Calculated properties

With r²SCAN+U, we obtain for cubic Be3 Mn4 O12 Si3 Te1 in #218 an asymmetry parameter of the electric field gradient at Te of 0.17.
With r2SCAN, we obtain for Mg3NF3 in Pm-3m an asymmetry parameter of the electric field gradient at F of 0.00.
Calculations on Mg3Pt12Si in P4/mmm with r2SCAN yield an asymmetry parameter of the electric field gradient at Si of 0.00.